Simulation summary

According to r2SCAN, monoclinic Ir2 Mg3 Sr4 (space group C2/m) has a single-crystal elastic constant C46 of -3.1 GPa.
At the r2SCAN level, cubic Cu4 Mn1 Zr1 (space group F-43m) shows a single-crystal elastic constant C11 of 216 GPa, a single-crystal elastic constant C12 of 100 GPa and a single-crystal elastic constant C44 of 71.9 GPa.
According to r2SCAN+rVV10, monoclinic C7H3N2O6Rb (space group C2/c) (remark: elastically unstable) has a single-crystal elastic constant C44 of 0.6 GPa, a single-crystal elastic constant C55 of 6.3 GPa, a single-crystal elastic constant C66 of 0.8 GPa, a single-crystal elastic constant C15 of -1.3 GPa, a single-crystal elastic constant C25 of -1.5 GPa and a single-crystal elastic constant C35 of -6.1 GPa.
According to r2SCAN, cubic antiperovskite Li3OBr has a single-crystal elastic constant C11 of 92.2 GPa, a single-crystal elastic constant C12 of 33.8 GPa and a single-crystal elastic constant C44 of 49.5 GPa.
At the r2SCAN level, BaCu2Ga3 (space group Cmcm) shows a single-crystal elastic constant C44 of 59.0 GPa, a single-crystal elastic constant C55 of 49.5 GPa and a single-crystal elastic constant C66 of 42.8 GPa.
At the r2SCAN level, orthorhombic O4 V1 Y1 (space group Cmcm) shows a single-crystal elastic constant C11 of 178 GPa, a single-crystal elastic constant C12 of 44.8 GPa, a single-crystal elastic constant C13 of 78.0 GPa, a single-crystal elastic constant C22 of 72.4 GPa, a single-crystal elastic constant C23 of 39.3 GPa and a single-crystal elastic constant C33 of 147 GPa.
At the r2SCAN level, monoclinic Ge1 Mg1 N2 (space group Cm) shows a single-crystal elastic constant C11 of 331 GPa, a single-crystal elastic constant C12 of 45.9 GPa, a single-crystal elastic constant C13 of 105 GPa, a single-crystal elastic constant C22 of 335 GPa, a single-crystal elastic constant C23 of 94.9 GPa and a single-crystal elastic constant C33 of 276 GPa.
According to r2SCAN, TlAgS (space group Pnma) has a single-crystal elastic constant C44 of 13.8 GPa, a single-crystal elastic constant C55 of 14.4 GPa and a single-crystal elastic constant C66 of 11.4 GPa.
According to r2SCAN+U, Fe2V4O13 (space group P21/c) has a single-crystal elastic constant C11 of 74.6 GPa, a single-crystal elastic constant C12 of 26.4 GPa, a single-crystal elastic constant C13 of 9.4 GPa, a single-crystal elastic constant C22 of 101 GPa, a single-crystal elastic constant C23 of 24.3 GPa and a single-crystal elastic constant C33 of 98.8 GPa.
According to r2SCAN, TiRh7 (space group Fm-3m) has a single-crystal elastic constant C11 of 413 GPa, a single-crystal elastic constant C12 of 195 GPa and a single-crystal elastic constant C44 of 192 GPa.
At the r2SCAN level, tetragonal Ge1 La1 P1 Pd2 (space group I4mm) shows a single-crystal elastic constant C11 of 191 GPa, a single-crystal elastic constant C12 of 71.2 GPa, a single-crystal elastic constant C13 of 97.8 GPa, a single-crystal elastic constant C33 of 187 GPa, a single-crystal elastic constant C44 of 65.8 GPa and a single-crystal elastic constant C66 of 43.2 GPa.
According to r2SCAN+rVV10, orthorhombic As1 Ca3 Sb1 (space group Pmmn) has a single-crystal elastic constant C11 of 88.2 GPa, a single-crystal elastic constant C12 of 22.1 GPa, a single-crystal elastic constant C13 of 39.1 GPa, a single-crystal elastic constant C22 of 73.1 GPa, a single-crystal elastic constant C23 of 19.1 GPa and a single-crystal elastic constant C33 of 70.9 GPa.
At the r2SCAN+U level, monoclinic O4 V1 Zn2 (space group C2/m) shows a single-crystal elastic constant C46 of -12.9 GPa.
According to r2SCAN, orthorhombic C1 Nb1 Ta1 (space group Pnma) has a single-crystal elastic constant C44 of 98.4 GPa, a single-crystal elastic constant C55 of 157 GPa and a single-crystal elastic constant C66 of 135 GPa.
At the r2SCAN level, CrTi3Te6 (space group R-3) shows a single-crystal elastic constant C11 of 90.4 GPa, a single-crystal elastic constant C12 of 23.9 GPa, a single-crystal elastic constant C13 of 26.3 GPa, a single-crystal elastic constant C33 of 65.3 GPa, a single-crystal elastic constant C44 of 27.8 GPa and a single-crystal elastic constant C14 of -0.2 GPa.
According to r2SCAN+rVV10, FeIn2S4 (space group I-42m) has a single-crystal elastic constant C11 of 52.1 GPa, a single-crystal elastic constant C12 of 35.2 GPa, a single-crystal elastic constant C13 of 30.2 GPa, a single-crystal elastic constant C33 of 53.0 GPa, a single-crystal elastic constant C44 of 28.2 GPa and a single-crystal elastic constant C66 of 34.0 GPa.
According to r2SCAN, hexagonal La1 Ni4 Si2 Sr1 (space group P-6m2) has a single-crystal elastic constant C11 of 206 GPa, a single-crystal elastic constant C12 of 74.5 GPa, a single-crystal elastic constant C13 of 46.8 GPa, a single-crystal elastic constant C33 of 142 GPa and a single-crystal elastic constant C44 of 19.9 GPa.
According to r2SCAN, orthorhombic In2 Rh2 Zn1 (space group Immm) has a single-crystal elastic constant C44 of 52.0 GPa, a single-crystal elastic constant C55 of 41.6 GPa and a single-crystal elastic constant C66 of 79.5 GPa.
At the r2SCAN level, tetragonal Ca1 Rh2 Ta1 (space group P4/mmm) shows a single-crystal elastic constant C11 of 224 GPa, a single-crystal elastic constant C12 of 102 GPa, a single-crystal elastic constant C13 of 70.9 GPa, a single-crystal elastic constant C33 of 181 GPa, a single-crystal elastic constant C44 of 39.7 GPa and a single-crystal elastic constant C66 of 52.2 GPa.
According to r2SCAN, orthorhombic Ti1 W1 (space group Cmmm) has a single-crystal elastic constant C11 of 291 GPa, a single-crystal elastic constant C12 of 171 GPa, a single-crystal elastic constant C13 of 138 GPa, a single-crystal elastic constant C22 of 319 GPa, a single-crystal elastic constant C23 of 167 GPa and a single-crystal elastic constant C33 of 249 GPa.
According to r2SCAN, La2Ni3PdP4 (space group P-4m2) has a single-crystal elastic constant C11 of 213 GPa, a single-crystal elastic constant C12 of 98.0 GPa, a single-crystal elastic constant C13 of 96.7 GPa, a single-crystal elastic constant C33 of 225 GPa, a single-crystal elastic constant C44 of 87.4 GPa and a single-crystal elastic constant C66 of 54.6 GPa.
According to r2SCAN, monoclinic Eu1 Li1 O12 P4 (space group C2/c) has a single-crystal elastic constant C11 of 124 GPa, a single-crystal elastic constant C12 of 11.6 GPa, a single-crystal elastic constant C13 of 39.6 GPa, a single-crystal elastic constant C22 of 122 GPa, a single-crystal elastic constant C23 of 33.9 GPa and a single-crystal elastic constant C33 of 111 GPa.
At the r2SCAN level, triclinic Cu1 Mg2 O8 P2 (space group P-1) shows a single-crystal elastic constant C24 of 12.3 GPa, a single-crystal elastic constant C25 of 9.6 GPa, a single-crystal elastic constant C26 of -13.2 GPa, a single-crystal elastic constant C34 of 30.8 GPa, a single-crystal elastic constant C35 of 16.5 GPa and a single-crystal elastic constant C36 of -4.2 GPa.
At the r2SCAN+rVV10 level, triclinic C16H16O3 (space group P-1) shows a single-crystal elastic constant C45 of 1.8 GPa, a single-crystal elastic constant C46 of 1.1 GPa and a single-crystal elastic constant C56 of -0.3 GPa.
At the r2SCAN+rVV10 level, orthorhombic Ca1 Sn4 Te5 (space group Immm) shows a single-crystal elastic constant C11 of 82.4 GPa, a single-crystal elastic constant C12 of 5.2 GPa, a single-crystal elastic constant C13 of 48.8 GPa, a single-crystal elastic constant C22 of 129 GPa, a single-crystal elastic constant C23 of 5.2 GPa and a single-crystal elastic constant C33 of 83.8 GPa.
According to r2SCAN, hexagonal Cr3 Nb2 Si1 (space group P63/mmc) has a single-crystal elastic constant C11 of 412 GPa, a single-crystal elastic constant C12 of 166 GPa, a single-crystal elastic constant C13 of 141 GPa, a single-crystal elastic constant C33 of 435 GPa and a single-crystal elastic constant C44 of 123 GPa.
According to r2SCAN, monoclinic Cl9 In2 Nb3 (space group C2/m) has a single-crystal elastic constant C44 of 5.9 GPa, a single-crystal elastic constant C55 of 3.0 GPa, a single-crystal elastic constant C66 of 10.8 GPa, a single-crystal elastic constant C15 of -0.9 GPa, a single-crystal elastic constant C25 of -0.1 GPa and a single-crystal elastic constant C35 of -2.5 GPa.
According to r2SCAN, rhombohedral Al7 Cu2 Mg3 (space group R-3m) has a single-crystal elastic constant C11 of 122 GPa, a single-crystal elastic constant C12 of 61.1 GPa, a single-crystal elastic constant C13 of 41.5 GPa, a single-crystal elastic constant C33 of 181 GPa, a single-crystal elastic constant C44 of 27.9 GPa and a single-crystal elastic constant C14 of -2.4 GPa.
At the r2SCAN level, ScAuGe (space group P63mc) shows a single-crystal elastic constant C11 of 196 GPa, a single-crystal elastic constant C12 of 119 GPa, a single-crystal elastic constant C13 of 59.7 GPa, a single-crystal elastic constant C33 of 161 GPa and a single-crystal elastic constant C44 of 58.8 GPa.
According to r2SCAN, Sr13Mg2 (space group P-1) has a single-crystal elastic constant C44 of 12.7 GPa, a single-crystal elastic constant C55 of 9.0 GPa, a single-crystal elastic constant C66 of 8.5 GPa, a single-crystal elastic constant C14 of -0.5 GPa, a single-crystal elastic constant C15 of 4.9 GPa and a single-crystal elastic constant C16 of -1.2 GPa.
At the r2SCAN+rVV10 level, monoclinic Ge2 La6 Sb1 Te3 (space group C2/m) shows a single-crystal elastic constant C44 of 60.9 GPa, a single-crystal elastic constant C55 of 28.8 GPa, a single-crystal elastic constant C66 of 23.7 GPa, a single-crystal elastic constant C15 of 17.4 GPa, a single-crystal elastic constant C25 of -8.7 GPa and a single-crystal elastic constant C35 of -6.5 GPa.
At the r2SCAN+rVV10 level, C6H6AgBF4N4 (space group Pc) shows a single-crystal elastic constant C46 of -2.0 GPa.